Calculated properties

At the PET-OMat-S (machine-learned potential) level, BaNi<sub>2</sub>GePb (I4mm, no. 107) shows a cell volume V (10 atoms) of 228.1 Å³.
At the DFT-r2SCAN level, Sc<sub>3</sub>SiB<sub>6</sub> (P2/m, no. 10) shows a cell volume V (80 atoms) of 878.4 Å³.
According to DFT-PBEsol, manganese(II) nitride (Mn<sub>3</sub>N<sub>2</sub>) (R-3c, no. 167) has a cell volume V (hexagonal axes, 30 atoms) of 259.6 Å³.
According to SevenNet-0+D3(BJ) (machine-learned potential), Sr<sub>3</sub>Ga<sub>3</sub>Ge<sub>2</sub>TaO<sub>14</sub> (P321, no. 150) has a cell volume V (23 atoms) of 316.8 Å³.
At the r2SCAN+rVV10 level, Cs<sub>3</sub>AsTe<sub>4</sub> (Pnma, no. 62) shows a cell volume V (Z = 4) of 1439 Å³.
According to DFT (LDA), CuAu-ordered GaAlN<sub>2</sub> has a cell volume V of 42.39 Å³ and a number of formula units Z of 1.
According to DFT-PBEsol, MgTiCu<sub>2</sub> intermetallic (Fm-3m, no. 225) has a cell volume V of 227.1 Å³, a number of formula units Z of 4 and a volume per atom of 14.20 Å³.
According to DFT-PBEsol, Au2GeO2 (C2/c) has a cell volume V of 312.0 Å³ and a number of formula units Z of 4.
At the DFT-r2SCAN level, Rb<sub>2</sub>SnCd<sub>2</sub>Te<sub>4</sub> (rubidium tin cadmium telluride) (C2/m, no. 12) shows a cell volume V (18 atoms) of 664.2 Å³.
According to DFT-r2SCAN, NbAg3 (Fm-3m) has a cell volume V of 276.5 Å³, a number of atoms in the cell of 16 and a volume per atom of 17.28 Å³.
At the DFT-r2SCAN level, TlBa<sub>3</sub>InO<sub>5</sub>Cl<sub>2</sub> (I4mm, no. 107) shows a cell volume V of 469.2 Å³ and a number of atoms in the cell of 24.
According to DFT-HSE06, CaThO<sub>3</sub> (calcium thorium oxide) (R3c, no. 161) has a cell volume V (hexagonal axes, Z = 6) of 478.8 Å³.
At the BEEF-vdW level, Gd<sub>2</sub>La<sub>2</sub>ON<sub>3</sub> (Pm, no. 6) shows a cell volume V (Z = 1) of 135.2 Å³.
At the DFT (LDA) level, AgMg2GaS4 (I-42m) shows a cell volume V (Z = 2) of 338.5 Å³.
At the DFT-r2SCAN level, La3Ni3Ga (Cmcm) shows a cell volume V of 593.3 Å³, a number of formula units Z of 4 and a volume per atom of 21.19 Å³.
At the DFT-PBEsol level, In<sub>3</sub>GaNSb<sub>3</sub> (Pm, no. 6) shows a cell volume V of 217.9 Å³ and a number of atoms in the cell of 8.